Simulation summary

* fcc Cu(100) deposited on tetragonal Pd4S(001): r2SCAN+rVV10 interfacial work of separation 3.66 J/m^2, minimum distance across the interface d_min 2.45 Å, work function of Cu minus that of Pd4S -0.199 eV
* CuZn(110) in contact with Na2O(111) (antifluorite type): r2SCAN+rVV10 (remark: this method failed a lab check: a work of adhesion's change between two substrates) interfacial work of separation 0.510 J/m^2, W_ad (capped at 2γ_metal) 0.511 J/m^2, Young–Dupré contact angle 133 °
* cubic GaAs(110) deposited on cubic AgCl(100): r2SCAN+rVV10 interfacial work of separation 0.791 J/m^2, minimum distance across the interface d_min 2.37 Å, interface dipole potential step ΔV 0.535 eV
* Fm-3m YP(100) on Pnnm OsAs2(101): r2SCAN+rVV10 (remark: this method failed a lab check: work of separation) interfacial work of separation 1.53 J/m^2
* trigonal HfTe2(0001) deposited on rhombohedral Al2O3(0001): r2SCAN+rVV10 (remark: this method failed a lab check: work of separation) interfacial work of separation 0.383 J/m^2
* orthorhombic OsP2(010) deposited on tetragonal SnO2(100): r2SCAN+rVV10 interfacial work of separation 2.05 J/m^2, minimum distance across the interface d_min 1.56 Å, interface dipole potential step ΔV -0.900 eV
* palmierite-type Sr3V2O8(0001) deposited on tetragonal AlInP2(100) [zincblende (110)]: r2SCAN+rVV10 interfacial work of separation 0.683 J/m^2, minimum distance across the interface d_min 1.79 Å, interface dipole potential step ΔV -2.93 eV
* cubic ZrB12(110) deposited on cubic Lu2Ti2O7(110): r2SCAN+rVV10 (remark: this method failed a lab check: work of separation) interfacial work of separation 1.45 J/m^2
* tetragonal Ca2ZnN2(001) deposited on orthorhombic LaBO3(101): r2SCAN+rVV10 interfacial work of separation 1.10 J/m^2, minimum distance across the interface d_min 2.36 Å, interface dipole potential step ΔV -0.58 eV
* Nb(110) on NaF(110) (rock salt structure): r2SCAN+rVV10 (remark: this method failed a lab check: a work of adhesion's change between two substrates) interfacial work of separation 0.92 J/m^2, W_ad (capped at 2γ_metal) 0.92 J/m^2, Young–Dupré contact angle 129 °
* P4mm PbTiO3(210) on P4/nmm SrHBr(001): r2SCAN+rVV10 interfacial work of separation 0.631 J/m^2, minimum distance across the interface d_min 2.77 Å, interface dipole potential step ΔV -0.272 eV
* Fm-3m ScSb(100) on Pm-3m BaSnO3(100): r2SCAN+rVV10 (remark: this method failed a lab check: work of separation) interfacial work of separation 1.62 J/m^2
* C2/c Ta6S(10-1) on Fm-3m NiSi2(110): r2SCAN+rVV10 interfacial work of separation 3.45 J/m^2, minimum distance across the interface d_min 2.47 Å, work function of Ta6S minus that of NiSi2 -0.75 eV
* rhombohedral RbHoO2(10-14) deposited on orthorhombic Sr2SnS4(100): r2SCAN+rVV10 interfacial work of separation 0.60 J/m^2, minimum distance across the interface d_min 2.30 Å, interface dipole potential step ΔV -0.54 eV
* Ta(110) in contact with MgTiO3(10−14) (ilmenite type): r2SCAN+rVV10 (remark: this method failed a lab check: a work of adhesion's change between two substrates) interfacial work of separation 2.05 J/m^2, W_ad (capped at 2γ_metal) 2.05 J/m^2, Young–Dupré contact angle 106 °
* cubic PbS(100) deposited on trigonal La2O2S(0001), fit 2: r2SCAN+rVV10 interfacial work of separation 0.518 J/m^2, minimum distance across the interface d_min 2.62 Å, interface dipole potential step ΔV 0.288 eV
* monoclinic B4C(010) deposited on hexagonal BaAgSb(10-12): r2SCAN+rVV10 interfacial work of separation 1.74 J/m^2, minimum distance across the interface d_min 2.21 Å, interface dipole potential step ΔV 0.99 eV
* tetragonal Hf5Te4(100) deposited on cubic HoTl(110): r2SCAN+rVV10 interfacial work of separation 1.10 J/m^2, minimum distance across the interface d_min 2.88 Å, work function of Hf5Te4 minus that of HoTl -0.389 eV
* zircon-type ZrSiO4(110) deposited on orthorhombic Ge2ON2(110): r2SCAN+rVV10 interfacial work of separation 1.06 J/m^2, minimum distance across the interface d_min 1.72 Å, interface dipole potential step ΔV -0.48 eV
* face-centered cubic Al(111) deposited on tetragonal CuAl2(101), fit 4: r2SCAN+rVV10 interfacial work of separation 2.05 J/m^2, minimum distance across the interface d_min 2.49 Å, work function of Al minus that of CuAl2 -0.621 eV
* Fddd TiSi2(001) on R-3c AlF3(0001): r2SCAN+rVV10 (remark: this method failed a lab check: work of separation) interfacial work of separation 1.12 J/m^2
* cubic VN(100) deposited on cubic CaSe(100): r2SCAN+rVV10 (remark: this method failed a lab check: work of separation) interfacial work of separation 0.609 J/m^2
* monoclinic ScAl3N4(010) [wurtzite (11-20)] deposited on tetragonal CuAlS2(101): r2SCAN+rVV10 interfacial work of separation 1.28 J/m^2, minimum distance across the interface d_min 1.83 Å, interface dipole potential step ΔV -1.14 eV
* cubic MgAg(110) deposited on pyrite CuS2(110): r2SCAN+rVV10 interfacial work of separation 2.26 J/m^2, minimum distance across the interface d_min 2.34 Å, work function of MgAg minus that of CuS2 -1.35 eV